Simulation summary

Compound	Symmetry	Method	Remark	Result
bismuth indium oxide BiInO3	#161	DFT-r2SCAN	signs depend on the cell's orientation	r13 Pockels coefficient 10.3 pm/V; r51 Pockels coefficient 10.2 pm/V; r33 Pockels coefficient 9.64 pm/V; r22 Pockels coefficient 5.45 pm/V
copper gallium iodide CuGaI4	#82	r2SCAN and r2SCAN+rVV10	signs depend on the cell's orientation	r41 Pockels coefficient 5.75 pm/V; r63 Pockels coefficient 4.69 pm/V; r13 Pockels coefficient -2.15 pm/V; r51 Pockels coefficient -1.74 pm/V
intermetallic Ta2Ru3Sn2	#160	DFT-r2SCAN	signs depend on the cell's orientation	r33 Pockels coefficient -2.32 pm/V; r51 Pockels coefficient 1.06 pm/V; r13 Pockels coefficient 0.45 pm/V; r22 Pockels coefficient 0.14 pm/V
Ag2CdZn3Ga2S8	#1	DFT-r2SCAN	signs depend on the cell's orientation	r52 Pockels coefficient -0.03 pm/V; r32 Pockels coefficient -0.02 pm/V; r12 Pockels coefficient -0.02 pm/V; r63 Pockels coefficient -0.01 pm/V; r61 Pockels coefficient 0.01 pm/V; r33 Pockels coefficient -0.01 pm/V
Ga2Te5	Cc	r2SCAN and r2SCAN+rVV10	signs depend on the cell's orientation	r23 Pockels coefficient -0.13 pm/V; r21 Pockels coefficient 0.05 pm/V; r53 Pockels coefficient 0.04 pm/V; r62 Pockels coefficient 0.02 pm/V
CaMg3Si4O12	#5	DFT-r2SCAN	signs depend on the cell's orientation	r41 Pockels coefficient -0.20 pm/V; r52 Pockels coefficient -0.08 pm/V
Ba2ZnSe2F2	P-4m2	DFT-r2SCAN	signs depend on the cell's orientation	r13 Pockels coefficient -1.75 pm/V; r51 Pockels coefficient -0.70 pm/V
scandium gallium nitride ScGa3N4	#8	DFT-r2SCAN	signs depend on the cell's orientation	r33 Pockels coefficient 0.23 pm/V; r62 Pockels coefficient -0.10 pm/V; r21 Pockels coefficient -0.10 pm/V; r11 Pockels coefficient 0.06 pm/V
zinc scandium gallium oxide Zn3ScGaO6	#160	DFT-r2SCAN	signs depend on the cell's orientation	r51 Pockels coefficient -0.46 pm/V; r13 Pockels coefficient -0.45 pm/V; r33 Pockels coefficient -0.22 pm/V; r22 Pockels coefficient -0.20 pm/V
magnesium mercury zinc selenide Mg2HgZnSe4	#121	r2SCAN and r2SCAN+rVV10	signs depend on the cell's orientation	r63 Pockels coefficient 5.25 pm/V; r41 Pockels coefficient 3.89 pm/V
18H-SiC	-	DFT-r2SCAN	signs depend on the cell's orientation	r51 Pockels coefficient 0.28 pm/V; r13 Pockels coefficient 0.26 pm/V; r33 Pockels coefficient -0.11 pm/V; r22 Pockels coefficient 0.00 pm/V
AgAlGeTe4	#82	r2SCAN and r2SCAN+rVV10	signs depend on the cell's orientation	r41 Pockels coefficient -8.61 pm/V; r63 Pockels coefficient -7.62 pm/V; r51 Pockels coefficient 4.32 pm/V; r13 Pockels coefficient 3.19 pm/V